Computed values

Hf₃ZrTi₂N₆ (#123) | r²SCAN+SOC | mean density of states in a window of roughly ±0.4 eV centred on EF 0.373 states/eV per atom
HfMoZr4N6 (Pm) | HSE06 | mean density of states in a window of roughly ±0.4 eV centred on EF 0.250 states/eV per atom | modulus of rigidity (Hill average) 159.6 GPa | isotropic Young's modulus in the Voigt–Reuss–Hill (VRH) scheme 402.0 GPa | highest Γ-point phonon frequency of the simulation cell 570.0 cm-1 | VRH Poisson's ratio 0.260 | polycrystalline longitudinal elastic wave velocity vl 7.515 km/s
Zr₃Te (#82) | HISS | mean density of states in a window of roughly ±0.4 eV centred on EF 0.523 states/eV per atom
Nb₃In (#123) | HISS | mean density of states in a window of roughly ±0.4 eV centred on EF 0.422 states/eV per atom
W₂SiGe₃ (#38) | WC | mean density of states in a window of roughly ±0.4 eV centred on EF 0.236 states/eV per atom
Zr₂Pt₂Se₅Te₃ (#6), uniaxial [100] strain of +1.6% | r2SCAN | mean density of states in a window of roughly ±0.4 eV centred on EF 0.226 states/eV per atom
Ru₅Si (#10) | HSEsol | mean density of states in a window of roughly ±0.4 eV centred on EF 0.721 states/eV per atom
Ba2SrCu3In9 (Fmm2), on the lattice of Ba2SrAu3In9 | r²SCAN+D3(BJ) | mean density of states in a window of roughly ±0.4 eV centred on EF 0.430 states/eV per atom
CoNiCu₃ (#8) | PBEsol | mean density of states in a window of roughly ±0.4 eV centred on EF 0.704 states/eV per atom | spin polarisation near the Fermi level -47.78 % | largest atomic spin magnetic moment 1.639 μ_B
Zr2CrWTa4C8 (P-1), -3% biaxial strain in the (001) plane | PBEsol | mean density of states in a window of roughly ±0.4 eV centred on EF 0.334 states/eV per atom | spin polarisation near the Fermi level -2.16 % | largest atomic spin magnetic moment 1.442 μ_B | strain-induced change in total energy 42.29 meV/atom | mean in-plane stress (negative in compression) -21.27 GPa
In2AlGaN3As (Pm) | r²SCAN+SOC | mean density of states in a window of roughly ±0.4 eV centred on EF 0.101 states/eV per atom | mixing energy relative to In₂Al₂N₃As and In₂Ga₂N₃As in the Pm structure -3.730 meV/atom
Pt₁₀NiPd (#8) | r2SCAN (remark: doubtful) | mean density of states in a window of roughly ±0.4 eV centred on EF 0.965 states/eV per atom | spin polarisation near the Fermi level -5.89 % | largest atomic spin magnetic moment 1.163 μ_B